{"compound": "Ga2GeSb", "space_group": "I-42d, #122", "method": "r2SCAN+rVV10", "density of states at the Fermi level [per eV per atom]": 0.48}
{"compound": "Cs2Pd3Te4", "space_group": "Fmmm", "system": "at 300 K", "method": "r2SCAN+rVV10", "lattice thermal conductivity (κ_l) along [100] [W/mK]": 1.3, "κ_ph ∥ b [W/mK]": 1.2, "LTC along the c-axis [W/mK]": 0.37}
{"compound": "Dy2Ru3Ga9", "space_group": "Cmcm, #63", "method": "r²SCAN", "ρλ product along the least favorable axis [×10⁻¹⁶ Ω m²]": 31.3}
{"compound": "hcp Er", "system": "(0001) surface plane, Er-terminated, with Er beneath", "method": "r²SCAN", "average surface stress (f_xx + f_yy)/2 (positive in tension) [N/m]": 0.9}
{"compound": "orthorhombic YP5O14", "method": "r²SCAN", "energy spacing of the two uppermost valence bands [eV]": 0.00}
{"compound": "PbB5O7F3", "space_group": "Cmc21, #36", "method": "r2SCAN shifted to the HSE06 gap + spin-orbit coupling", "a-axis refractive index at 589 nm": 1.68, "n_b(589 nm)": 1.59, "n_c(589 nm)": 1.67}
{"compound": "Bi2MnSe4", "space_group": "C2/m", "method": "r2SCAN+rVV10", "bulk/shear modulus ratio": 2.35, "v_l [km/s]": 3.30, "transverse sound velocity [km/s]": 1.72, "Debye velocity [km/s]": 1.93, "T_D [K]": 192, "minimal lattice thermal conductivity (k_min) [W/mK]": 0.42}
{"compound": "TaRhGe", "space_group": "Pnma, #62", "system": "neutral Rh vacancy (VRh), Rh-rich", "method": "r²SCAN", "energy of formation with atoms fixed at their unrelaxed positions [eV]": 2.50, "ΔM_tot [Bohr magnetons]": 0.0}
{"compound": "La2Ti2SiO9", "space_group": "C2/m, #12", "system": "electron transport", "method": "r2SCAN + spin-orbit coupling", "S at carrier concentration 1e+18 cm⁻³ and T = 900 K [uV/K]": -733, "S at carrier concentration 1e+19 cm⁻³ and T = 900 K [uV/K]": -535, "S at carrier concentration 1e+20 cm⁻³ and T = 900 K [uV/K]": -335, "S at carrier concentration 1e+21 cm⁻³ and T = 900 K [uV/K]": -126}
{"compound": "ordered Mg0.25Zn2.75Ni2Ge", "space_group": "Imm2, #44", "method": "r2SCAN+rVV10", "heat of formation [eV per atom]": -0.23}
{"compound": "Sc3Co2In4", "space_group": "P-6, #174", "method": "r²SCAN", "remark": "metallic, and in good metals electrons carry most of the heat", "bulk/shear modulus ratio": 1.61, "v_l [km/s]": 4.69, "transverse sound velocity [km/s]": 2.73, "Debye velocity [km/s]": 3.03, "T_D [K]": 338, "minimal lattice thermal conductivity (k_min) [W/mK]": 0.79}
{"compound": "TaWB", "space_group": "C2/m, #12", "system": "no spin", "method": "r²SCAN", "calculated density [g/cm3]": 16.17, "cohesive energy [eV per atom]": 7.83, "density of states at the Fermi level [per eV per atom]": 0.265}
{"compound": "PbLuAuS3", "space_group": "Cmcm", "method": "r²SCAN", "b-axis electron effective mass [m_e]": 0.28, "electron effective mass along the a axis [m_e]": 0.50, "electron effective mass along the c axis [m_e]": 0.73}
{"compound": "TlBeScS3", "space_group": "Cmcm, #63", "method": "r²SCAN", "energy above the hull (EAH) [meV atom⁻¹]": 37, "cohesive energy [eV per atom]": 4.56, "calculated density [g/cm3]": 4.54, "energy of formation including the spin-orbit interaction [eV per atom]": -1.405}
{"compound": "Ni2TeSe3S3", "space_group": "P-31m, #162", "system": "2 + 2 superlattice", "method": "r²SCAN", "density of states within about 0.4 eV of the Fermi energy [states/eV per atom]": 0.571}
{"compound": "Sr2Ir4Ga3Ge", "space_group": "P-4m2, #115", "method": "r²SCAN", "average net Bader charge per Sr atom [e]": 1.42, "average net Bader charge per Ir atom [e]": -1.16, "average net Bader charge per Ga atom [e]": 0.49, "average net Bader charge per Ge atom [e]": 0.34}
{"compound": "CdCl2-type CoCl2", "space_group": "R-3m", "method": "r2SCAN+U+rVV10", "Co 3d orbital occupancy per atom": 7.2, "band center ε_3d − E_VBM of occupied Co states [eV]": -2.87, "Cl 3p orbital occupancy per atom": 5.6, "band center ε_3p − E_VBM of occupied Cl states [eV]": -2.21}
{"compound": "Y2Fe3Ni", "space_group": "R-3m, #166", "method": "r²SCAN", "Y magnetic moment [Bohr magnetons]": -0.43, "Fe magnetic moment [Bohr magnetons]": 2.67, "Ni magnetic moment [Bohr magnetons]": 0.59}
{"compound": "a-Te0.35Sb0.33Se0.32", "method": "r2SCAN with HSE06's shift", "remark": "a learned potential made the glass; this method failed a lab check: Tauc gap, between like materials", "calculated E_Tauc [eV]": 0.877}
{"compound": "Zr4Mn3Rh", "space_group": "P4/mmm, #123", "method": "LAK", "net magnetic moment μ [μB/atom]": 0.85}
{"compound": "wurtz-stannite Ag2CdSiS4", "system": "Ag vacancy (VAg), in the growth that favours it most", "method": "r2SCAN with HSE06 band edges", "remark": "further charges may be stable", "defect formation energy at mid-gap [eV]": -0.01}
{"compound": "SrAg2CuF6", "space_group": "P21/c, #14", "method": "r²SCAN", "remark": "has imaginary modes", "frequency of the most unstable phonon mode [cm^-1]": -13, "max. phonon frequency [cm^-1]": 495, "highest LO phonon frequency at Γ [cm^-1]": 495}
{"compound": "W2CrRuN4", "space_group": "P3m1", "method": "PBEsol+DMFT", "maximum PM-phase persistent d-shell moment [Bohr magnetons]": 0.376, "largest instantaneous d-shell moment m_inst [Bohr magnetons]": 1.973, "mass enhancement factor": 1.272}
{"compound": "La2TaN3O", "space_group": "Immm, #71", "method": "HISS", "calculated direct gap E_g,dir [eV]": 1.798, "hole conductivity effective mass (directional harmonic mean) [m_e]": 0.398}
{"compound": "MgCdZn2S4", "space_group": "R3m", "system": "-1.5% biaxial strain in the (0001) plane", "method": "r²SCAN", "average volume per atom [Å^3/atom]": 21.3}
{"compound": "Heusler GdPd2In", "system": "+2% biaxial strain in the (001) plane", "method": "PET-OMat-S (machine-learned potential)", "remark": "without LO-TO splitting", "highest-frequency Γ mode without LO–TO splitting [cm^-1]": 135}
{"compound": "Ag5Co3F12", "space_group": "P-62m, #189", "method": "r2SCAN+U", "calculated energy gap [eV]": 0.00}
{"compound": "LaNi4Sn", "space_group": "Cmmm, #65", "method": "r²SCAN", "bulk elastic modulus [GPa]": 132}
{"compound": "K3LuBr6", "space_group": "C2/m", "method": "DFT-LDA", "remark": "doubtful: it includes the strain energy of another functional's geometry", "heat of formation [eV per atom]": -2.03}
{"compound": "alpha-Na3AlF6", "method": "r2SCAN0", "calculated smallest direct gap [eV]": 10.89}
{"compound": "CaSc4O6", "space_group": "Cmcm, #63", "method": "r²SCAN", "real part of the dielectric function at 633 nm": -3.1, "imaginary permittivity ε″ at 633 nm": 1.8}
{"compound": "Y5MgCo2", "space_group": "Immm, #71", "method": "r²SCAN", "highest spin moment in any atom-centred sphere [Bohr magnetons]": 0.66}